r2SCAN meta-GGA gives Sc₄InC₂S [#187] a N_3d(EF) of Sc in states/(eV·Sc atom) of 0.18, a N_5s(EF) of In in states/(eV·In atom) of 0.066, a N_5p(EF) of In in states/(eV·In atom) of 0.56, a N_2p(EF) of C in states/(eV·C atom) of 0.010 and a N_3p(EF) of S in states/(eV·S atom) of 0.002.
r2SCAN+U+rVV10 gives CaAgMoCl₆ [#163] a Mo local moment of 2.16 μB.
r2SCAN meta-GGA predicts that VCrRu [Amm2] has a DOS at EF of 0.68 per eV per atom.
HSE06 hybrid DFT gives a complex of Al replacing Ga and a Ga monovacancy (AlGa–VGa) in beta-gallium(III) oxide (remark: Al_Ga–v_Ga(+1) can rearrange into a lower defect; Al_Ga–v_Ga can rearrange into a lower defect; shallow levels aren't counted) a highest stable charge state q_max of 1 e.
r2SCAN meta-GGA gives NiAl3SiN5 [R3m] an atomic volume of 10.7 Å³/atom.
r2SCAN meta-GGA gives Sr8Pd3In4N5 [Immm] a magnetic polarization J of 0.018 T and a spin polarization ratio at the Fermi level of -51 %.
r2SCAN+U gives NiMn₃Sn₂(PO₄)₆ [#1] a distance to the convex hull of 109 meV/atom, a calculated density of 3.88 g/cm3 and a formation energy with SOC of -2.180 eV/atom.
HSE06 hybrid DFT gives Pb4ZnS5 [I4] a calculated direct gap Eg,dir of 1.821 eV.
HSE06 hybrid DFT gives BiCuPtS₃ [#19] a calculated minimum vertical gap between the valence and conduction bands of 1.33 eV, a calculated Eg^SOC of 0.97 eV and a calculated smallest same-k valence-to-conduction gap with SOC of 1.00 eV.
r2SCAN+rVV10 predicts that Fm-3m Cs2TeBr6(111) on Pnma SnS(100) has a work of separation of 0.25 J m-2, a shortest nearest-neighbour distance across the interface of 3.49 Å and an interface dipole Δ of -0.18 eV.
r2SCAN meta-GGA gives CuBO₂ [#122] a k²_max (thickness-shear mode) of 1.4 %, a largest effective e31 of a substrate-clamped film of 0.61 C/m² and a highest piezoelectric harvester figure of merit of 3.8 GPa.
HSE06 hybrid DFT gives Na₃RhTi₂S₆ [#12] a calculated minimum vertical gap between the valence and conduction bands of 1.00 eV.
r2SCAN+rVV10 gives NdSb2 [Cmce] a N_5d(EF) of Nd in states/(eV·Nd atom) of 0.16, a N_5s(EF) of Sb in states/(eV·Sb atom) of 0.020 and a N_5p(EF) of Sb in states/(eV·Sb atom) of 0.27.
r2SCAN+U predicts that FeOF (iron oxyfluoride) [#31] has a highest spin moment in any atom-centred sphere of 3.86 μB, a mean spin splitting ⟨ΔEs⟩ of the filled bands (topmost 1 eV) of 0.067 eV, a mean spin splitting ⟨ΔEs⟩ of the empty bands (lowest 1 eV) of 0.012 eV and an energy change from the most favourable altermagnetic order to the most favourable competing order of 17 meV per magnetic atom. Measurements on FeOF (P42/mnm) find an ordered moment of 4.8 μB (for Fe, 4.2 K).
r2SCAN meta-GGA predicts that MoCo₂Ru [#25] has an avg. Bader vol. (Mo) of 13.4 Å^3, an avg. Bader vol. (Co) of 11.1 Å^3 and an avg. Bader vol. (Ru) of 14.6 Å^3.
r2SCAN shifted to the HSE06 gap predicts that SrBi₂Al₂O₇ [#155] has a zero-frequency electronic refractive index of 1.87, an electronic contribution to the dielectric constant of 3.50, a n at 589 nm of 1.92, a birefringence in the long-wavelength limit of 0.086, a birefringence at 589 nm of 0.097 and an Abbe value of 27.